Simulation summary

r²SCAN predicts that hexagonal Sc6MnSb2 (space group P-62m) has a sizes of spin moments (with spin-orbit coupling, Sc) of 0.44 μB, a sizes of spin moments (with spin-orbit coupling, Mn) of 3.44 μB and a net spin moment (with spin-orbit coupling) of 1.23 μB per formula unit. SevenNet-0 (machine-learned potential) predicts that SrLaAg2Sn2 (space group P-3m1) has a shear modulus (Hill average) of 18.51 GPa, a Young's modulus (Hill average) of 49.08 GPa, an elastic constant C11 of 94.37 GPa, an elastic constant C12 of 45.17 GPa, an elastic constant C13 of 33.55 GPa and an elastic constant C33 of 46.20 GPa. r2SCAN+rVV10 predicts that monoclinic K2Mg3Cl8 (space group C2/m) (T/K = 300) has a frequency below which heat is carried in 100 nm grains (50%) of 48 cm-1 and a frequency below which heat is carried in 100 nm grains (90%) of 150 cm-1. r²SCAN predicts that monoclinic MnSn3S6 (space group P2_1/m) has a mean Bader basin volume (Mn) of 11.9 Å³, a mean Bader basin volume (Sn) of 17.6 Å³ and a mean Bader basin volume (S) of 26.6 Å³. HSE06 predicts that Sr3Mn2FeO9 (space group P-3m1) has a calculated band gap of 0.00 eV. r²SCAN predicts that a neutral Ru-on-La antisite defect (Ru_La) (17-fold site) in monoclinic La3Ru2Zn9 (space group C2/m) (28-atom simulation cell) has a density of states within about 0.4 eV of the Fermi level of 0.554 states/eV per atom. r2SCAN+rVV10 gives triclinic C4H16B2N2 (space group P-1) an elastic constant (C11) of 19.0 GPa, an elastic constant (C12) of 4.7 GPa, an elastic constant (C13) of 4.1 GPa, an elastic constant (C22) of 16.2 GPa, an elastic constant (C23) of 5.2 GPa and an elastic constant (C33) of 26.5 GPa. r²SCAN predicts that monoclinic Sr3Ca2Pt2 (space group C2/m) has a wavelength (dip in reflectance) of 390 nm and a reflectance (dip in reflectance) of 28 %.